Computed values

[r2SCAN] Nb3Pt2N (space group P4_132): CIELAB lightness L* = 80, CIELAB a* = -2, yellowness (b*) = 2, chroma C* = 3
[r2SCAN] ZrTiMo(211) surface (space group Imma): work function φ = 3.64 eV